Calculated properties

1. PbPtH2F8 (C2/m): r2SCAN+rVV10 nearest neighbours (H–F) 1.00 Å, nearest neighbours (Pt–F) 1.94 Å, nearest neighbours (Pb–F) 2.47 Å
2. Ho$_5$CoSb$_2$ (Pnma): r2SCAN+rVV10 nearest neighbours (Ho–Co) 2.65 Å, nearest neighbours (Ho–Sb) 3.07 Å
3. MnPd$_2$Zn (Pmmm): r2SCAN formation energy -0.6 eV/atom
4. TaNiB (P2$_1$/m): r2SCAN volume 11 Å³/atom
5. Ga$_5$Si (Cmce), NSP calculation: r2SCAN formation energy 0.0 eV/atom
6. ZnInPS (R3m), $\mathrm{V_{In}}$: r2SCAN with HSE06 band edges (remark: further charges may be stable) zero phonon line (electron capture at charge 0) 1.03 eV, relaxation energy (electron capture at charge 0) 1.09 eV, mean phonon energy (electron capture at charge 0) 12 meV, lower bound on the Huang Rhys factor (electron capture at charge 0) 89.3, classical barrier to nonradiative capture (electron capture at charge 0) 0.00 eV
7. full-Heusler Cu$_2$MnSn, tetrahedral spin order: PBEsol magnetic moment 0.0 μB/atom [observed: Cu2MnSn (Heusler, Fm-3m): saturation moment per atom 1.03 μB (0 K)]
8. CsCeReN4 (P21/m): r2SCAN electron density of states mass 24 m_e, effective density of conduction states at 300 K 2.9e+21 per cm³, distance to the next conduction band 0.00 eV, hole mass 4.6 m_e, hole density of states mass 6.0 m_e, effective density of valence states at 300 K 3.7e+20 per cm³